DFT results

Q: What does BEEF-vdW give for MnCu4S5 (space group I-4)?
A: The magnetic moment per atom is 0.11 μB/atom.

Task: estimate the r²SCAN result for CuNi2SeS2 (space group Cmc2_1).
Answer: magnetic moment per atom 0.00 μB/atom